First-principles data

tetragonal MnFeAl2 in P4/mmm, Fe(2p3/2) photoemission peak by HSE06 => binding energy relative to the Fermi level 705.27 eV